Computed values

* filled skutterudite LaOs4Sb12: r2SCAN+D3 cell volume (Z = 2) 809.2 Å³
* SmTiO3Cl in C2/m: DFT-r2SCAN cell volume (24 atoms) 373.4 Å³
* In3GaAlP5 in Imm2: PET-OMAD-S (machine-learned potential) cell volume (20 atoms) 464.7 Å³
* Ag4Cu in Cmcm: PET-MAD-S 1.6 (machine-learned potential) cell volume (20 atoms) 325.5 Å³, volume per atom 16.27 Å³
* MgAl2Se4 in Pm: r2SCANh cell volume (Z = 1) 178.8 Å³
* Ba8Ca3HgSe4O24 in Pm-3m: DFT-r2SCAN cell volume (40 atoms) 554.8 Å³
* Y2TiRh3 in P4/mmm: DFT-PBEsol cell volume (Z = 1) 106.1 Å³
* Pb5Se2I6 in C2/m: rev-vdW-DF2 cell volume (Z = 2) 962.0 Å³, volume per atom 37.00 Å³
* MgPtO2 in C2/m: DFT-HSE06 cell volume 87.68 Å³, number of formula units Z 2, volume per atom 10.96 Å³
* SrYAgS3 in C2/m: DFT-r2SCAN cell volume (Z = 4) 559.4 Å³
* Ga3SbAs2 in P3m1: DFT-PBE cell volume 155.2 Å³, number of formula units Z 1
* TaNb6Sb in Pm-3: DFT-PBEsol cell volume 143.5 Å³, number of atoms in the cell 8
* Sr2CoSe4 in Pbcm: DFT-r2SCAN cell volume (Z = 4) 726.9 Å³, volume per atom 25.96 Å³
* C18H12Cl2N2O4 in P-1: r2SCAN+rVV10 cell volume (38 atoms) 371.3 Å³
* Ba2Cu3Ge5 in Ibam: DFT-r2SCAN cell volume (40 atoms) 817.2 Å³
* Cr4Mn2CAs in P-3m1: HISS cell volume 87.80 Å³, number of formula units Z 1
* Nb3Cr in Immm: SevenNet-l3i5 (machine-learned potential) (remark: doubtful: it relaxed to a cell whose proportions differ from the given one's by over 8%) cell volume (8 atoms) 134.9 Å³
* BiVS2Se2 in P3m1: PBE+D3(BJ) cell volume (6 atoms) 129.2 Å³
* V2CSb in P63/mmc: PET-OMat-S (machine-learned potential) cell volume 109.1 Å³, number of formula units Z 2, volume per atom 13.63 Å³
* hexagonal close-packed Ti: DFT (LDA) cell volume 32.16 Å³, number of atoms in the cell 2, volume per atom 16.08 Å³
* GaPbO3 in P-31m: DFT (LDA) cell volume (Z = 2) 150.9 Å³
* CdGa4P4Se in Cm: DFT-PBEsol cell volume (Z = 2) 428.4 Å³
* LaCuGe3 in I4mm: BEEF-vdW cell volume (Z = 2) 204.1 Å³
* B4NPAs2 in P-42m: DFT-PBEsol cell volume (Z = 1) 87.49 Å³